First-principles data

formula & space group & theory & result \\
\hline
LaFeN$_{3}$ & C2/m, No. 12 & r2SCAN & shear modulus 17.6 GPa; Young's modulus 49.3 GPa; Poisson ratio 0.40; density 4.93 g/cm³; hydrostatic bulk modulus 82.2 GPa; universal anisotropy index 8.9 \\
LaB$_{2}$C$_{2}$ & P4/mbm, No. 127 & r2SCAN & shear modulus 120 GPa; Young's modulus 292 GPa; Poisson ratio 0.21; density 5.27 g/cm³; hydrostatic bulk modulus 156 GPa; universal anisotropy index 0.71 \\
LiFeCr$_{4}$S$_{8}$ & P-1, No. 2 & r2SCAN & shear modulus 46 GPa; Young's modulus 113 GPa \\
YOs2Si2 & I4/mmm & r2SCAN & shear modulus 92.4 GPa; Young's modulus 236 GPa; Poisson ratio 0.28; density 10.5 g/cm³; hydrostatic bulk modulus 176 GPa; universal anisotropy index 0.15 \\
Cs2WBr6 & Fm-3m & r²SCAN+U+rVV10 & shear modulus 7.0 GPa; Young's modulus 18.3 GPa; Poisson ratio 0.30; density 5.07 g/cm³; hydrostatic bulk modulus 15.6 GPa; universal anisotropy index 2.0 \\
YCuOS & Pmmn, No. 59 & r2SCAN & shear modulus 23.7 GPa; Young's modulus 66.1 GPa; Poisson ratio 0.39; density 4.86 g/cm³; hydrostatic bulk modulus 104 GPa; universal anisotropy index 17 \\
calcium digermanide & P6$_{3}$mc, No. 186 & r2SCAN & shear modulus 39.4 GPa; Young's modulus 96.1 GPa; Poisson ratio 0.22; density 4.37 g/cm³; hydrostatic bulk modulus 56.8 GPa; universal anisotropy index 0.05 \\
Ba$_{4}$GeP & P4/mmm, No. 123 & r2SCAN & shear modulus 12.2 GPa; Young's modulus 31.8 GPa; Poisson ratio 0.30; density 4.48 g/cm³; hydrostatic bulk modulus 27.0 GPa; universal anisotropy index 1.9 \\
In$_{2}$GaF$_{8}$ & C2/m, No. 12 & r2SCAN & shear modulus 34.6 GPa; Young's modulus 93.6 GPa; Poisson ratio 0.35; density 5.47 g/cm³; hydrostatic bulk modulus 105 GPa; universal anisotropy index 3.1 \\
SrMg$_{2}$(AsO$_{4}$)$_{2}$ & P-1, No. 2 & r2SCAN & shear modulus 39.4 GPa; Young's modulus 98.7 GPa; Poisson ratio 0.25; density 4.12 g/cm³; hydrostatic bulk modulus 56.9 GPa; universal anisotropy index 1.6 \\
InGa$_{7}$N$_{8}$ & Cm, No. 8 & r2SCAN & shear modulus 102 GPa; Young's modulus 260 GPa; Poisson ratio 0.27; density 6.26 g/cm³; hydrostatic bulk modulus 187 GPa; universal anisotropy index 0.12 \\
CaInVF$_{6}$ & P312, No. 149 & r²SCAN+U & shear modulus 9.2 GPa; Young's modulus 25.2 GPa; Poisson ratio 0.37; density 3.33 g/cm³; hydrostatic bulk modulus 26.8 GPa; universal anisotropy index 1.4 \\
Ca$_{6}$Ag$_{3}$Si$_{5}$ & Cm, No. 8 & r2SCAN & shear modulus 34.5 GPa; Young's modulus 86.4 GPa; Poisson ratio 0.25; density 3.63 g/cm³; hydrostatic bulk modulus 57.9 GPa; universal anisotropy index 0.14 \\
ZrMn$_{3}$ & R-3m, No. 166 & r2SCAN & shear modulus 69.4 GPa; Young's modulus 162 GPa; Poisson ratio 0.16; density 6.63 g/cm³; hydrostatic bulk modulus 80.1 GPa; universal anisotropy index 0.04 \\
ErS$_{2}$ & P2$_{1}$/c, No. 14 & r2SCAN & shear modulus 50.8 GPa; Young's modulus 128 GPa; Poisson ratio 0.26; density 6.55 g/cm³; hydrostatic bulk modulus 89.3 GPa; universal anisotropy index 0.28 \\
CuFe$_{4}$AlS$_{8}$ & R3m, No. 160 & r2SCAN & shear modulus 38 GPa; Young's modulus 97 GPa \\
Zr$_{3}$Pt$_{2}$In$_{3}$ & P-62m, No. 189 & r2SCAN & shear modulus 54.0 GPa; Young's modulus 142 GPa; Poisson ratio 0.32; density 10.2 g/cm³; hydrostatic bulk modulus 127 GPa; universal anisotropy index 0.52 \\
Y$_{4}$RhCu$_{3}$ & Pmm2, No. 25 & r2SCAN & shear modulus 24.0 GPa; Young's modulus 65.2 GPa; Poisson ratio 0.36; density 6.28 g/cm³; hydrostatic bulk modulus 76.9 GPa; universal anisotropy index 0.40 \\
Mg4IrAg2 & R-3m & r2SCAN & shear modulus 31.3 GPa; Young's modulus 82.0 GPa; Poisson ratio 0.31; density 6.41 g/cm³; hydrostatic bulk modulus 71.1 GPa; universal anisotropy index 0.15 \\
Nb$_{4}$InC$_{2}$Se & P-6m2, No. 187 & r2SCAN & shear modulus 98.3 GPa; Young's modulus 248 GPa; Poisson ratio 0.26; density 8.00 g/cm³; hydrostatic bulk modulus 172 GPa; universal anisotropy index 0.23 \\
CsK$_{2}$TcO$_{4}$ & I-42m, No. 121 & r2SCAN & shear modulus 6.8 GPa; Young's modulus 19.0 GPa; Poisson ratio 0.40; density 3.68 g/cm³; hydrostatic bulk modulus 31.3 GPa; universal anisotropy index 11 \\
NbFe4Ga & F-43m & r2SCAN & shear modulus 87.2 GPa; Young's modulus 221 GPa; Poisson ratio 0.27; density 8.17 g/cm³; hydrostatic bulk modulus 159 GPa; universal anisotropy index 0.23 \\
Ta$_{3}$Mo$_{7}$ & C2/m, No. 12 & r2SCAN & shear modulus 109 GPa; Young's modulus 285 GPa; Poisson ratio 0.31; density 12.4 g/cm³; hydrostatic bulk modulus 254 GPa; universal anisotropy index 0.34 \\
RbPd3GeSi & Ima2 & r2SCAN & shear modulus 38 GPa; Young's modulus 100 GPa \\